AgNa2P4O12 (C2/c)
functional: r²SCAN
E_hull: 0.0 meV per atom
atomization energy per atom: 4.90 eV/atom
volumetric mass density: 3.00 g cm⁻³

Zn3MoHf4 (P4/mmm)
functional: r²SCAN
electric field gradient Vzz at Mo: 11.1 ×10²¹ V/m²
EFG asymmetry (Mo): 0.00
magnitude of the Mo quadrupole coupling constant: 5.89 MHz
highest zero-field quadrupole resonance frequency of the Mo nuclei: 1.77 MHz

ilmenite-type manganese titanate
functional: r²SCAN
total magnetic moment per atom: 0.00 μB per atom

Zn2CuMg4 (R-3m)
functional: r²SCAN
real part of the dielectric constant at a wavelength of 633 nm: -18
imaginary part of the relative permittivity at 633 nm: 30

CrCaSi4O10 (P4/ncc), at T = 300 K
functional: r2SCAN+U
third- to second-order force ratio F3/F2 in percent at classical thermal displacements: 14

Ti2Si2O7 (C2/m)
functional: r2SCAN+U
largest sphere-integrated spin magnetic moment: 0.73 μB

Hg3MnSe4 (P-43m), FM state
functional: WC
total magnetic moment per atom: 0.62 μB per atom

Tl2HgSiTe4 (I-42m)
functional: r2SCAN+rVV10
me* (DOS): 0.48 m_e
300 K effective density of conduction-band states NC: 8.3e+18 cm⁻³
CB1–CB2 separation: 1.31 eV
hole eff. mass: 0.56 m_e
DOS effective mass m*_DOS (holes): 0.76 m_e
NV (300 K): 1.7e+19 cm⁻³

Au5MnMg4 (P4/mmm)
functional: r²SCAN
largest sphere-integrated spin magnetic moment: 4.23 μB

aluminum nitride, Ca_Al-V_Al pair
functional: HSE
remark: Ca_Al–v_Al(-4) may not be converged; Ca_Al–v_Al can rearrange into a lower defect; v_Al can rearrange into a lower defect
binding energy (Fermi level at the conduction band minimum, > 0 is attractive): -0.68 eV

hexagonal La2O3 (P-3m1), N on O's site next to interstitial H
functional: r²SCAN
remark: N_O–H_i(+5) may not be converged; N_O(+4) may not be converged
binding energy ((N_O-H_i)[5+] from N_O[4+] + H_i[1+], > 0 is attractive): -0.37 eV

In3MgK3Cl8 (R-3m)
functional: r2SCAN+rVV10
electric field gradient Vzz at K: 1.54 ×10²¹ V/m²
EFG asymmetry (K): 0.52
magnitude of the K quadrupole coupling constant: 2.25 MHz
highest zero-field quadrupole resonance frequency of the K nuclei: 1.17 MHz
electric field gradient Vzz at Mg: -0.025 ×10²¹ V/m²
EFG asymmetry (Mg): 0.00